DFT results

Within r2SCAN-L, Mo2SrBaO8 (space group I-4m2, No. 119) (remark: doubtful) is found to have a hole mass (harmonic mean over directions) of 2.703 m_e.
Within HISS+SOC, Hg4S3Te (space group Pmn2_1, No. 31) is found to have a hole mass (harmonic mean over directions) of 0.146 m_e.
BaCdS2O8 (space group R-3) was studied in r2SCAN (remark: doubtful), where its hole mass (harmonic mean over directions) equals 3.586 m_e.
SnCsCO3F (space group P-6m2, No. 187) was studied in r2SCAN, where its hole mass (harmonic mean over directions) equals 0.602 m_e.